Computed values

According to r2SCAN+D3(BJ), a neutral Sc vacancy in YScGa2N4 (P2/m) (32-atom cell, from the pure elements) has an energy of formation of 9.27 eV.
At the DFT-r2SCAN level, a neutral vacancy on the N sublattice (VN) in α-germanium nitride (N-rich growth conditions, 6c site at fractional coordinates (0.0, 0.68, 0.04)) shows an energy of formation of 3.10 eV.
According to PET-OMAD-S (machine-learned potential), a neutral Hf-on-Zr antisite in HfZrRuRh (F-43m) (32-atom cell, from the pure elements) has an energy of formation of -0.20 eV.
At the DFT-r2SCAN level, a neutral native Al interstitial (Al_{i}) in Ag12InAl3 (P4/mmm, #123) (32 atoms per supercell, pure elements as reference) shows an energy of formation of 2.45 eV.
At the DFT-HSE06 level, a neutral vacancy on the Ti sublattice (VTi) (site 1 of 3) in Ti3SiO8 (Pm, #6) (24 atoms per supercell, pure elements as reference) (remark: doubtful: it includes the strain energy of another functional's geometry) shows an energy of formation of 15.30 eV.
According to SOGGA11, a neutral vacancy on the Ni sublattice (VNi) (site 2 of 3) in Ca2MnNi4As3 (P-4m2, #115) (30 atoms per supercell, pure elements as reference) (remark: not the ground state; doubtful: it includes the strain energy of another functional's geometry) has an energy of formation of 0.83 eV.
At the DFT-r2SCAN level, a neutral vacancy on the Si sublattice (VSi) in erbium disilicate (C2/m, #12) (Si-rich regime) shows an energy of formation of 14.08 eV.
At the DFT-r2SCAN level, a neutral N vacancy in Zn2TiON2 (P63mc) (N-rich) shows an energy of formation of 3.50 eV.
According to r2SCAN+rVV10, a neutral vacancy on the Si sublattice (VSi) (site 7 of 8) in HfTiNi2Si8 (P1, #1) (36 atoms per supercell, pure elements as reference) has an energy of formation of 1.42 eV.
At the DFT-r2SCAN level, a neutral vacancy on the Zr sublattice (VZr) in ZrTiN2 (P4/mmm, #123) (Zr-rich regime) shows an energy of formation of 3.17 eV.
At the DFT-r2SCAN level, a neutral vacancy on the Nb sublattice (VNb) in NbIr3 (Pm-3m, #221) (Nb-rich regime) shows an energy of formation of 4.61 eV.
According to r2SCAN+rVV10+SOC, a neutral vacancy on the Ga sublattice (VGa) (5-fold site) in Y2Au4ZnGa3 (P-4m2, #115) (30 atoms per supercell, pure elements as reference) (remark: doubtful: it includes the strain energy of another functional's geometry) has an energy of formation of 1.54 eV.
At the OFR2 level, a neutral vacancy on the Sc sublattice (VSc) (site 1 of 3) in Sc7P3 (P6_3mc, #186) (supercell of 40 atoms, under scandium-rich conditions) (remark: doubtful: it includes the strain energy of another functional's geometry) shows an energy of formation of 2.70 eV.
According to WC, a neutral Cu interstitial defect (Cu_{i}) in CdSn3Se4 (R-3m, #166) (32 atoms per supercell, pure elements as reference) (remark: doubtful: it includes the strain energy of another functional's geometry) has an energy of formation of 0.69 eV.
According to DFT-HSE06, a neutral vacancy on the N sublattice (VN) (site 1 of 2) in Al5N4As (Cm, #8) (30 atoms per supercell, pure elements as reference) (remark: doubtful: it includes the strain energy of another functional's geometry) has an energy of formation of 4.19 eV.
According to DFT-r2SCAN, a neutral vacancy on the Ta sublattice (VTa) in TaPt9In2 (P4/mmm, #123) (Ta-rich regime) has an energy of formation of 3.88 eV.
At the DFT-r2SCAN level, a neutral vacancy on the B sublattice (VB) in MgB2C2 (Cmce, #64) (Wyckoff position 8e at (0.25, 0.09, 0.25), B-rich limit) shows an energy of formation of 4.67 eV.
According to DFT-r2SCAN, a neutral vacancy on the Al sublattice (VAl) in InAl2N3 (Cmc2_1, #36) (Al-rich regime) has an energy of formation of 9.68 eV.
According to DFT-r2SCAN, a neutral Rh vacancy in Ac3Al2RhO9 (P-3m1) (Rh-rich) has an energy of formation of 2.28 eV.
At the PET-OMat-S (machine-learned potential) level, a neutral native Zr interstitial (Zr_{i}) in Zr4O (R-3, #148) (supercell of 30 atoms, under zirconium-rich conditions) shows an energy of formation of 2.76 eV.
According to PET-OMat-S (machine-learned potential), neutral antisite Al on the Co sublattice (AlCo) in CoNi2CuAl4 (P4mm, #99) (32 atoms per supercell, pure elements as reference) has an energy of formation of 1.82 eV.
At the BEEF-vdW level, a neutral vacancy on the Co sublattice (VCo) in Sc4CoPd2Zn (R-3m, #166) (32 atoms per supercell, pure elements as reference) (remark: doubtful: it includes the strain energy of another functional's geometry) shows an energy of formation of 1.22 eV.
According to BLYP, a neutral vacancy on the Cr sublattice (VCr) in LuCr4Al8 (I4/mmm, #139) (26 atoms per supercell, pure elements as reference) (remark: doubtful: it includes the strain energy of another functional's geometry) has an energy of formation of 0.85 eV.
At the DFT (LDA) level, a neutral F interstitial in In3AlP3As (Cm) (32-atom cell, from the pure elements) (remark: doubtful: it includes the strain energy of another functional's geometry) shows an energy of formation of -2.84 eV.
According to DFT-PBEsol, a neutral vacancy on the Ag sublattice (VAg) (site 2 of 2) in MgAg6Bi (P-6m2, #187) (24 atoms per supercell, pure elements as reference) has an energy of formation of 0.51 eV.
At the DFT (LDA) level, neutral antisite Se on the Cd sublattice (SeCd) in Pb2CdSnSe4 (P2/m, #10) (32 atoms per supercell, pure elements as reference) (remark: doubtful) shows an energy of formation of 1.76 eV.
At the DFT-r2SCAN level, a neutral vacancy on the vanadium sublattice (v_{V}) in barium pyrovanadate (P-1, #2) (V-rich chemical potentials, position 2i, (x, y, z) = (0.21, 0.95, 0.34)) shows an energy of formation of 10.78 eV.
At the DFT-r2SCAN level, a neutral vacancy on the Sc sublattice (VSc) in scandium tantalate (Pnc2, #30) (Sc-rich regime) shows an energy of formation of 13.72 eV.
According to DFT-r2SCAN, a neutral vacancy on the La sublattice (VLa) in LaNi2P2 (I4/mmm, #139) (La-rich regime) has an energy of formation of 4.42 eV.
At the BEEF-vdW level, a neutral In-on-Te antisite in Y10In3Te3 (P-62m) (32-atom cell, from the pure elements) (remark: doubtful: it includes the strain energy of another functional's geometry) shows an energy of formation of 1.40 eV.
According to DFT-HSE06, a neutral Ge vacancy (site 1 of 4) in SnGe4S4Se (Cm) (30-atom cell, from the pure elements) (remark: doubtful: it includes the strain energy of another functional's geometry) has an energy of formation of -0.19 eV.
According to DFT-PBEsol, a neutral Cu-on-Ni antisite in NiCu (P63/mmc) (36-atom cell, Cu-rich) has an energy of formation of 0.00 eV.